In2PtY8 in C2/m | DFT (r2SCAN) | worst-axis resistivity scaling figure of merit ρ0 × λ 41.0 ×10⁻¹⁶ Ω m²
CaFe2NpO6 in P1 | r²SCAN+U | mean Bader charge on calcium atoms 1.61 e | mean Bader charge on iron atoms 1.49 e | mean Bader charge on neptunium atoms 2.78 e | mean Bader charge on oxygen atoms -1.23 e
fergusonite LaNbO4 in C2/c | r²SCAN with independent particles and HSE06's gap, at long wavelengths | IPA birefringence Δn(0) in the static limit 0.081 | index of refraction n(λ → ∞) at the independent-particle level 2.08; vs experimental value: refractive index 2.094 (fergusonite, single crystal, middle principal value)
Ce2PuRb3S6 in C2/m | r²SCAN+rVV10 | E_above_hull 0.0 meV atom⁻¹ | crystal binding energy relative to isolated atoms 4.85 eV/atom | volumetric mass density 4.61 g/cc | spin-orbit-corrected formation energy per atom -2.062 eV/atom
LuMnO3 in Pnma, at 300 K | r²SCAN+U | 50% quantile of the κL-weighted phonon frequency distribution for a 100 nm grain size 81 cm⁻¹ | 90% quantile of the κL-weighted phonon frequency distribution for a 100 nm grain size 424 cm⁻¹
BaIrPdIn2 in P4/nmm | DFT (r2SCAN) | number of 5s electrons per indium atom in filled states 1.3 | normalized first moment of the occupied In 5s projected density of states about EF -5.71 eV | number of 5p electrons per indium atom in filled states 2.1 | normalized first moment of the occupied In 5p projected density of states about EF -2.79 eV
Na3PaF8 (110) [I4/mmm] on a Si (110) [Fd-3m] substrate | r²SCAN+rVV10 | ideal work of separation (W_sep) 0.668 J/m² | minimum atom–atom distance between film and substrate 1.66 Å | interfacial dipole -1.15 eV
Mo3Ti4 in C2/m, +3% biaxial (100) strain at constant perpendicular cell length | DFT (PBEsol) | ΔE vs. the undeformed cell 28.53 meV atom⁻¹ | average in-plane stress (tensile positive) 9.713 GPa